Simulation summary

Q: What does r2SCAN+U give for La3MnGa5O14 [P321]?
A: The isochoric heat capacity (50 K) is 80 J/(mol K), the isochoric heat capacity (100 K) is 200 J/(mol K), the isochoric heat capacity (200 K) is 354 J/(mol K), the isochoric heat capacity (298 K) is 439 J/(mol K), the isochoric heat capacity (600 K) is 531 J/(mol K) and the isochoric heat capacity (1000 K) is 557 J/(mol K).